Computed values

Within r2SCAN+rVV10 with HSE06 band edges, a Ba-on-Li antisite (BaLi) in BaLiAs (P-6m2) (at the chemical potential limit most favorable to the defect) is found to have a formation energy with the Fermi level at midgap of 1.40 eV.
Within r2SCAN with HSE06 band edges, a N-on-O substitution (NO) in Ag2GeO3 (P212121) (4a site (0.19, 0.64, 0.71), in equilibrium with the host's decomposition products) is found to have a formation energy with the Fermi level at midgap of 4.15 eV.
Within r2SCAN with HSE06 band edges, a Li-on-Sr substitution (LiSr) in GaScSr2S5 (Cmc21) (4a position (0, 0.12, 0), optimal growth conditions for forming this defect) (remark: further charges may be stable) is found to have a formation energy with the Fermi level at midgap of 0.62 eV.
Within r2SCAN with HSE06 band edges, a native Bi interstitial (Bi_{i}) in rhombohedral AlBiO3 (R3c) (at the chemical potential limit most favorable to the defect) (remark: further charges may be stable) is found to have a formation energy with the Fermi level at midgap of 7.10 eV.